Computed values

Task: estimate the strained cells' stresses (r²SCAN) result for rhombohedral ordered PbTe0.5S0.5 [R-3m].
Answer: P-wave modulus M as provided to AMSET 86 GPa

Q: What does r2SCAN meta-GGA give for rhombohedral Pt2AuB [R3m]?
A: The real permittivity ε′ at 633 nm is -2.2 and the dielectric loss factor ε″ at 633 nm wavelength is 21.

Q: What does r²SCAN+rVV10 give for SnS2 on In2Se3-oct?
A: The interlayer binding energy is 12.26 meV/Å², the separation between the two sheets is 3.45 Å and the interface dipole energy is -0.031 eV.

Task: estimate the PET-OMat-S (machine-learned potential) result for B2 VRu (initial space group P4/mmm).
Answer: arithmetic mean of the Voigt and Reuss shear moduli 68.56 GPa, polycrystalline Young's modulus (Hill) 186.8 GPa, C11 285.0 GPa, C12 197.5 GPa, C44 92.66 GPa and total energy with respect to the CsCl structure type 0.00 meV/atom

Task: estimate the DFT (PBEsol) result for Nb3Mo5 [Fmmm] (remark: without LO-TO splitting).
Answer: maximum zone-center phonon frequency (no LO-TO splitting) 284 cm-1

Task: estimate the PBEsol+D3 result for rhombohedral MgSnCl6 [R-3].
Answer: E_form -1.4 eV per atom

Task: estimate the r²SCAN shifted to the HSE06 gap result for monoclinic Na3Mg2RuO6 [C2/m].
Answer: refractive index along c* at a wavelength of 589 nm 2.02, index of refraction for a-polarized light (589 nm) 2.18 and index of refraction for b-polarized light (589 nm) 2.21

Q: What does r²SCAN with HSE06 band edges give for Mn on Li's site in Li8TaNb7O24 [R3] (site 3a at 0 0 0.5) (remark: further charges may be stable)?
A: The number of unpaired spins in charge state +5 is 1, the number of unpaired spins in charge state +3 is 3, the number of unpaired spins in charge state +2 is 4, the number of unpaired spins in charge state +1 is 5 and the number of unpaired spins in charge state 0 is 4.

Q: What does r2SCAN meta-GGA give for tetragonal Mg2Pt9Sn [P4/mmm]?
A: The shear modulus μ is 79.5 GPa, the E is 212 GPa, the Poisson coefficient is 0.33, the ρ is 17.1 g/cm3, the incompressibility K is 212 GPa and the A_U is 0.33.

Q: What does r²SCAN+rVV10 give for monoclinic In6S7(101) with a trigonal CaZn2P2(0001) overlayer?
A: The W_sep is 0.51 J/m2, the shortest interatomic distance across the interface is 2.40 Å and the interface dipole potential is -0.01 eV.

Q: What does r2SCAN meta-GGA give for an orthorhombic Zr4GeN2(100) slab [Cmcm] (Zr4GeN2 termination above Zr4GeN2)?
A: The γ_surf is 2.1 J/m2.

Q: What does r²SCAN+rVV10 with HSE06 band edges give for F incorporated on the Te sublattice in rhombohedral ordered CdTe0.75Se0.25 [R3m] (lattice site 3a (0 0 0.94), growth environment most favourable for its incorporation)?
A: The defect formation energy with E_F halfway between the VBM and CBM is 1.01 eV.

Task: estimate the HSE06 hybrid DFT result for a 2H-silver gallium oxide(10-11) slab (a half layer of Ga termination above O, from the bulk band edges).
Answer: VBM depth below vacuum 5.7 eV

Task: estimate the r2SCAN meta-GGA result for Ni5Si2P3 [Pbca].
Answer: per-atom electron population of the occupied Ni(3d) states 8.8, mean energy of the filled nickel 3d states measured from the Fermi level -2.85 eV, per-atom electron population of the occupied Si(3p) states 2.9, mean energy of the filled silicon 3p states measured from the Fermi level -4.51 eV, per-atom electron population of the occupied P(3p) states 3.6 and mean energy of the filled phosphorus 3p states measured from the Fermi level -4.88 eV

Task: estimate the r2SCAN meta-GGA result for CuMg2GaSe4 [I-42m].
Answer: high-frequency relative permittivity 6.14, ionic contribution to the dielectric constant 2.39, index of refraction 2.48, Δn 0.108, normal-incidence reflectance below the band gap 0.180 and high-frequency polarizability α_∞ 29.0 Å³ per formula unit

Task: estimate the r²SCAN+U result for CsNpF6 [R-3].
Answer: net magnetic moment μ 0.2 μB/atom

Q: What does r2SCAN meta-GGA give for Nb2Ta2VAl [C2/m]?
A: The average distance between V and its 6 nearest neighbours is 2.572 Å and the average distance between Ta and its 6 nearest neighbours is 2.636 Å.

Task: estimate the r2SCAN meta-GGA result for Ga on Al's site next to S on N's site in wurtzite AlN [P63mc].
Answer: transition level ε(+1/0) measured from the VBM 4.53 eV and transition level ε(0/-1) measured from the VBM 4.72 eV

Q: What does DFT (PBEsol) give for a tetragonal Ni2AuIn(100) slab [I-4m2] (3.8 Å thin film)?
A: The γ_surf is 1.5 J/m2.

Q: What does r²SCAN+rVV10 shifted to the HSE06 gap give for monoclinic Tl2AgICl6 [C2/m]?
A: The calculated absorption onset energy minus bandgap is 0.05 eV, the lowest photon energy with direct absorption coefficient α_dir ≥ 10 μm⁻¹ is 1.80 eV and the η_max of an ideal 0.5 μm thick solar cell (direct transitions only) is 28.1 %.

Task: estimate the r²SCAN+rVV10 result for 1T-TiTe2 [P-3m1] (at 300 K).
Answer: median MFP of heat-carrying phonons 42 nm, median group velocity of heat-carrying phonons 1.9 km/s and median phonon scattering time for heat-carrying modes 18 ps

Q: What does r2SCAN meta-GGA give for orthorhombic MoPt3 [Pmmn]?
A: The Fermi-level DOS projected onto Mo 4d orbitals (per eV per Mo atom) is 1.17 and the Fermi-level DOS projected onto Pt 5d orbitals (per eV per Pt atom) is 0.46.

Task: estimate the r²SCAN+rVV10 result for a-Si18C82 (at.%, mass density 2.931 g cm⁻³) (remark: a learned potential made the glass; this method failed its lab check; its conductivities tend to be low).
Answer: k_AF (T = 300 K) 1.46 W/(m·K) and thermal diffusivity (300 K) 0.687 mm²/s

Q: What does DFT (PBEsol) give for trigonal RuNi2Al3 [P-3m1]?
A: The wavenumber of the lowest-lying optical phonon at the Brillouin zone centre (negative if imaginary) is 156.2 cm-1.